Computed values

1. cesium lithium niobium selenide Cs2LiNbSe4 (Fddd, no. 70): r2SCAN+rVV10 formation energy -1.3 eV/atom
2. silver indium ditelluride (I-42d, no. 122), mobile electrons: r2SCAN + spin-orbit coupling (remark: The undoped crystal's own electrons and holes change the coefficient by 10 μV/K or more up to 10¹⁸ per cm³ at 900 K, and the second set's often at heavier doping and lower temperature too. Those values hang on the gap, and on giving electrons and holes the same relaxation time. r2SCAN usually makes a gap too narrow. HSE06 gives these bands a gap of 0.79 eV) highest power factor over relaxation time (with a coefficient of at least 100 microvolt per K, 900 K) 5.1 ×10¹⁰ W/(m K² s)
3. NbCo3 (I4/mmm): PBEsol lattice constant a 3.595 Å, lattice constant c 7.243 Å, density 9.570 g/cm³, mean distance to the nearest neighbour 2.542 Å, shortest distance from Nb to its first shell of neighbours 2.542 Å, longest distance from Nb to its first shell of neighbours 2.551 Å
4. Mo-Zn compound MoZn3 (P6_3/mmc, no. 194): r2SCAN unscreened plasma energy of free electrons 1.93 eV, least unscreened plasma energy over polarisations 1.60 eV, lowest plasmon 16.13 eV, sunlight absorbed by an opaque piece 50 %, daylight through a 10 nm film 24 %, width of hyperbolic range 0.00 eV